DFT results

crystal  symmetry  theory  average AM spin splitting [eV]  energy gain of the most stable altermagnetic configuration over the lowest non-altermagnetic one [meV per magnetic atom]
copper difluoride  Pbca, No. 61  r2SCAN  0.029  1.1